PBEsol predicts that MgAl3 (Pm-3m) (on the lattice of MgGa3) (remark: doubtful) has an average band velocity magnitude at E$_F$ of 12.68 10⁵ m/s.